Computed values

r²SCAN+rVV10 gives CaPbSe2 (space group P4/mmm) a distance to the next valence band of 1.47 eV.

r²SCAN gives NaBaAlF6 (space group Pna21) a distance to the next valence band of 0.00 eV.